Simulation summary

PBEsol predicts that Ba2CrO3F (P4/nmm) has a cell volume (Z = 2) of 212.2 Å³.
MACE-MPA-0 (machine-learned potential) gives CaLa5 (P4/mmm) a cell volume of 226.2 Å³ and a number of atoms in the cell of 6.
PBEsol predicts that CsKSiF6 (F-43m) has a volume of the unit cell (36 atoms) of 627.9 Å³.
MACE-MPA-0 (machine-learned potential) gives CsH2AsO4 (P21) a unit-cell volume (16 atoms) of 272.8 Å³.
r2SCAN predicts that Nb3N4 (Cmcm) has a cell volume (Z = 12) of 964.3 Å³ and a volume per atom of 11.48 Å³.
mBEEF gives vacancy-ordered double perovskite cesium tellurium chloride (Fm-3m) a cell volume V (Z = 4) of 1236 Å³.
r2SCAN predicts that ScMg2Sn (P4/mmm) has a conventional cell volume of 86.68 Å³ and a number of formula units Z of 1.
PW91 predicts that InW3 (Fm-3m) has a cell volume (Z = 4) of 273.6 Å³ and a volume per atom of 17.10 Å³.